crystal; symmetry; case; theory; remark; result
NbIr3; P63/mmc; -; r²SCAN; -; "principal EFG component Vzz at the Nb site -3.12 ×10²¹ V/m²; Nb quadrupolar asymmetry parameter ηQ 0.00; magnitude of e²qQ/h at the Nb site 24.1 MHz; highest Nb NQR frequency 4.02 MHz"
GeSn4S7Se3; P3m1; -; LDA; doubtful: the gap is so narrow that the bands may be crossed or inverted; calculated lowest direct bandgap 0.534 eV
Zr3RuRh2; P-3m1; -; PET-OMAD-S (machine-learned potential); -; lowest optical phonon frequency at Γ (imaginary shown as negative) 69.73 cm^-1
Rb2GeSe2O8; R-3m; -; GGA-PBEsol; -; "directionally averaged hole effective mass (harmonic mean) 2.313 mₑ; Hill-averaged shear modulus GH 21.74 GPa; Young's modulus (Voigt–Reuss–Hill average) 56.03 GPa; C11 76.40 GPa; C12 30.18 GPa"
NbBr3Cl; C2/m; -; r2SCAN+rVV10; -; "hole mass along the b-axis 5.4 mₑ; valence-band hole effective mass at an angle of 3° to a 34 mₑ"
Sc3Ni2Al; P4/mmm; -; r²SCAN; -; interband ε2 averaged over 800–2500 nm 21
MnCN2; R-3m; -; vdW-DF-C09; -; highest spin magnetic moment among all atomic sites 4.351 μ_B
Y4AsTe2S; P2/m; -; r2SCAN+rVV10; -; "magnitude of e²qQ/h at the S site 0.824 MHz; highest S NQR frequency 0.431 MHz"
Ba2CuAgAu6; C2/m; -; r²SCAN; -; "NN Cu–Au separation 2.58 Å; NN Ag–Au separation 2.76 Å; NN Ba–Au separation 3.27 Å"
TiW2; P63/mmc; -; GGA-PBEsol; -; atomic volume 16.9 Å3/atom
Rb2AuAs; Cmcm; -; HSE06; -; "shear sound speed (polycrystalline) 1.175 km/s; Debye characteristic temperature from elastic data 121.3 K"
C28H24HgN2O2S2; P-1; -; r2SCAN+rVV10; -; calculated band gap Eg 3.17 eV
TlBi2NpO8; C2/m; -; r²SCAN; -; energy offset between the first and second valence bands 1.17 eV
FrOs2O6; Fd-3m; -; r²SCAN; may be too low, without LO-TO splitting; high-frequency edge of the phonon DOS 742 cm^-1
farringtonite Mg3(PO4)2; -; -; r²SCAN; -; "one-dimensional rms displacement of Mg atoms at 298 K 0.081 Å; one-dimensional rms displacement of P atoms at 298 K 0.068 Å; one-dimensional rms displacement of O atoms at 298 K 0.088 Å"
monoclinic YbO(OH); -; -; HSE06; -; calculated band gap Eg 4.60 eV
BaLaRh; R-3m; -; r2SCAN+rVV10; -; DOS(EF) 0.51 per eV per atom
WNiB; Pnma; -; r²SCAN; -; "modulus of rigidity 176.8 GPa; Young modulus 451 GPa"
Ba2Pd6ZnB; R-3m; -; r²SCAN; -; interband ε2 averaged over 800–2500 nm 20
Sr3RhRu2O9; P-3m1; -; r²SCAN; -; "rhodium 4d occupation number per atom 7.1; Rh 4d-band center vs. EF (occupied states) -3.64 eV; ruthenium 4d occupation number per atom 5.8; Ru 4d-band center vs. EF (occupied states) -4.80 eV; oxygen 2p occupation number per atom 5.0; O 2p-band center vs. EF (occupied states) -4.37 eV"
Rh2GaAl; Fm-3m; -; r²SCAN; -; calculated band gap Eg 0.00 eV
LaMg3Ag2; P6/mmm; -; r²SCAN; -; enthalpy of formation -0.23 eV atom⁻¹
LiSrSb; Pnma; carriers: electrons; HSE06; -; "effective mass m* of electrons along the axis of smallest mass from the HSE06 hybrid functional 0.19 mₑ; largest principal electron effective mass (HSE06) 1.21 mₑ; HSE06 electron DOS mass 0.59 mₑ; assured electron density-of-states effective mass (HSE06) 0.58 mₑ; HSE06 Fermi surface complexity factor for electrons 1.7; assured HSE06 conduction-band complexity factor 1.7"
SrMgSi; Pnma; vanadium substituting for magnesium, under the most favorable growth conditions for the defect; r2SCAN with HSE06 band edges; -; energy of defect formation with the Fermi level at the gap centre 1.33 eV